Simulation summary

Q: What does DFT-r2SCAN give for BaBiBO4 (P21/m)?
A: The electron effective mass along a is 0.44 m₀, the m_e* along b is 0.59 m₀ and the out-of-plane (⊥ ab) electron effective mass m* is 3.5 m₀.

Task: estimate the r2SCAN+rVV10 result for C11H13NO3 (P21, monoclinic).
Answer: conduction-band effective mass along the bc-plane normal 6.3 m₀ and m_e* along b 38 m₀

Q: What does r2SCAN+rVV10 give for MgCaCs2As2 (Ibam, orthorhombic)?
A: The electron effective mass along a is 0.42 m₀, the electron effective mass along c is 0.45 m₀ and the m_e* along b is 1.1 m₀.

Q: What does r2SCAN+rVV10 give for LiAgH2F8 (P-1)?
A: The electron mass 2° off the c-axis is 4.0 m₀, the effective mass of electrons at an angle of 8° to the crystallographic b axis is 14 m₀ and the electron effective mass at 8° from the normal to the bc plane is 16 m₀.

Q: What does DFT-r2SCAN give for CuLi2Br4 (C2/m, monoclinic)?
A: The effective mass m_n* for electrons 8° away from [101] is 7.2 m₀ and the m_e* along b is 9.5 m₀.

Q: What does DFT-r2SCAN give for Cd2PuLaAs2O2 (P4mm, tetragonal)?
A: The electron effective mass in the ab plane is 25 m₀.

Task: estimate the DFT-r2SCAN result for YRb2IO6 (R-3m, rhombohedral).
Answer: electron effective mass in the ab plane 1.4 m₀ and electron effective mass along c 0.76 m₀

Q: What does DFT-r2SCAN give for BeCdSe2 (Cm, monoclinic)?
A: The electron effective mass along c is 0.17 m₀, the m_e* along b is 0.19 m₀ and the conduction-band effective mass along the bc-plane normal is 0.22 m₀.